Computed values

With SevenNet-l3i5 (machine-learned potential), we obtain for potassium hexafluorobismuthate(V) (space group R-3, No. 148) a formation enthalpy of -2.24 eV/atom.
Calculations on Ru3Ag2Co3 (space group P3m1, No. 156) with GGA-PBEsol (remark: not the ground state) yield a formation enthalpy of 0.28 eV/atom.